The point defect Zr_{i} in orthorhombic CaZrO3 in Pnma was studied in HSE06 (remark: further charges may be stable), where its ε(4+/2+) − Ev equals 4.43 eV, its Ec − ε(4+/2+) equals 1.23 eV, its ε(2+/+) − Ev equals 4.64 eV, its Ec − ε(2+/+) equals 1.02 eV, its ε(+/0) − Ev equals 5.28 eV and its Ec − ε(+/0) equals 0.39 eV.

The point defect H_{i} in P2Te2O9 in Cc was studied in HSE06, where its ε(+/−) − Ev equals 3.72 eV and its Ec − ε(+/−) equals 1.35 eV.

Within HSE06, the (Si_{B} + Si_{B}) complex in cubic BAs is found to have an ε(2+/+) − Ev of 1.45 eV, an Ec − ε(2+/+) of 0.38 eV, an ε(+/0) − Ev of 1.48 eV and an Ec − ε(+/0) of 0.34 eV.

The point defect F_{S} in HfS2 in R-3m (direct coordinates 0 0 0.21, Wyckoff symbol 6c) was studied in HSE06, where its ε(+/0) − Ev equals 1.80 eV and its Ec − ε(+/0) equals 0.02 eV.